When TaCu₅Zn₄ (P4/mmm) is calculated with r2SCAN, the resistivity–mean free path product along the worst axis is 15.1 ×10⁻¹⁶ Ω m².